compound & space group & system & theory & remark & result \\
\hline
BaCu$_{2}$SnS$_{4}$ (copper barium tin sulfide) & P3$_{1}$21 & vacancy on the Ba sublattice (V$_{Ba}$), Δμ at the growth limit of lowest defect ΔH$_{f}$ & r²SCAN with HSE06 band edges & further charges may be stable & ΔE$_{f}$(q = -1) with the Fermi energy at the VBM 2.88 eV; ΔE$_{f}$(q = -2) with the Fermi energy at the VBM 3.13 eV \\
Zn$_{3}$SeS$_{2}$ & Cc & N atom occupying a Se lattice site (N$_{Se}$), Δμ at the growth limit of lowest defect ΔH$_{f}$ & r²SCAN with HSE06 band edges & - & ΔE$_{f}$(q = +1) with the Fermi energy at the VBM 3.59 eV; ΔE$_{f}$(q = 0) with the Fermi energy at the VBM 3.04 eV; ΔE$_{f}$(q = -1) with the Fermi energy at the VBM 3.14 eV \\
tetragonal BiOCl & P4/nmm & interstitial O, in the growth that favours it most & r²SCAN+rVV10 with HSE06 band edges & - & ΔE$_{f}$(q = +2) with the Fermi energy at the VBM 1.68 eV; ΔE$_{f}$(q = +1) with the Fermi energy at the VBM 1.70 eV; ΔE$_{f}$(q = 0) with the Fermi energy at the VBM 2.39 eV; ΔE$_{f}$(q = -1) with the Fermi energy at the VBM 5.25 eV; ΔE$_{f}$(q = -2) with the Fermi energy at the VBM 7.60 eV \\
In$_{2}$Cu$_{2}$SeS$_{3}$ & C2 & Cu-on-In antisite defect (Cu$_{In}$), Δμ at the growth limit of lowest defect ΔH$_{f}$ & r²SCAN with HSE06 band edges & - & ΔE$_{f}$(q = -2) with the Fermi energy at the VBM 2.11 eV \\
CaGa2Se4 & Fddd & Mg on Ga's site, site 32h at 0.08 0.3 0.25, in the growth that favours it most & r²SCAN with HSE06 band edges & further charges may be stable & ΔE$_{f}$(q = 0) with the Fermi energy at the VBM 1.31 eV; ΔE$_{f}$(q = -1) with the Fermi energy at the VBM 1.78 eV \\
Bi$_{2}$Mg$_{2}$Ba & P$\bar{3}$m1 & interstitial Mg (Mg$_{i}$), Δμ at the growth limit of lowest defect ΔH$_{f}$ & r²SCAN+rVV10 with HSE06 band edges & further charges may be stable & ΔE$_{f}$(q = +2) with the Fermi energy at the VBM -0.38 eV; ΔE$_{f}$(q = +1) with the Fermi energy at the VBM 0.32 eV; ΔE$_{f}$(q = 0) with the Fermi energy at the VBM 1.28 eV \\
GaInCu$_{2}$Te$_{2}$Se$_{2}$ & C2 & Mg atom occupying an In lattice site (Mg$_{In}$), Δμ at the growth limit of lowest defect ΔH$_{f}$ & r²SCAN+rVV10 with HSE06 band edges & - & ΔE$_{f}$(q = 0) with the Fermi energy at the VBM 0.76 eV; ΔE$_{f}$(q = -1) with the Fermi energy at the VBM 0.79 eV \\
Ca$_{3}$SiO & Imma & F atom occupying an O lattice site (F$_{O}$), Δμ at the growth limit of lowest defect ΔH$_{f}$ & r²SCAN with HSE06 band edges & - & ΔE$_{f}$(q = +1) with the Fermi energy at the VBM 0.25 eV; ΔE$_{f}$(q = 0) with the Fermi energy at the VBM 0.84 eV \\
CaF$_{2}$ (calcium fluoride) & Pnma & vacancy on the Ca sublattice (V$_{Ca}$), Δμ at the growth limit of lowest defect ΔH$_{f}$ & r²SCAN with HSE06 band edges & - & ΔE$_{f}$(q = -1) with the Fermi energy at the VBM 4.09 eV; ΔE$_{f}$(q = -2) with the Fermi energy at the VBM 7.19 eV \\
SrLi$_{2}$GeS$_{4}$ & I$\bar{4}$2m & Eu atom occupying a Sr lattice site (Eu$_{Sr}$), Δμ at the growth limit of lowest defect ΔH$_{f}$ & r²SCAN with HSE06 band edges & - & ΔE$_{f}$(q = +2) with the Fermi energy at the VBM -0.01 eV; ΔE$_{f}$(q = +1) with the Fermi energy at the VBM -0.79 eV; ΔE$_{f}$(q = 0) with the Fermi energy at the VBM -0.03 eV \\
ZnHgS$_{2}$ & Pmn2$_{1}$ & Li atom occupying a Zn lattice site (Li$_{Zn}$), Δμ at the growth limit of lowest defect ΔH$_{f}$ & r²SCAN with HSE06 band edges & - & ΔE$_{f}$(q = +1) with the Fermi energy at the VBM 1.27 eV; ΔE$_{f}$(q = 0) with the Fermi energy at the VBM 0.74 eV; ΔE$_{f}$(q = -1) with the Fermi energy at the VBM 0.77 eV \\
Mg$_{5}$B$_{3}$O$_{9}$F & Pnma & Cl atom occupying an O lattice site (Cl$_{O}$), 8d site (0.01, 0.14, 0.81), growth conditions most favorable to the defect & r²SCAN with HSE06 band edges & - & ΔE$_{f}$(q = +1) with the Fermi energy at the VBM -1.48 eV; ΔE$_{f}$(q = 0) with the Fermi energy at the VBM 3.92 eV; ΔE$_{f}$(q = -1) with the Fermi energy at the VBM 8.75 eV \\